DFT results

Within PET-MAD-S 1.6+D3(BJ) (machine-learned potential), Ga4TeSeS2 (space group P3m1) is found to have a unit cell volume of 386.1 Å³, a number of formula units Z of 2 and a volume per atom of 24.13 Å³.